Computed values

crystal & space group & method & result \\
\hline
MgPb2SnSe2S2 & P2/m & DFT-r2SCAN & cell volume V 203.1 Å³; number of formula units Z 1 \\
monoclinic KLiBeO$_{2}$ & C2/c & DFT-r2SCAN & volume of the unit cell 202.8 Å³; number of formula units Z 4 \\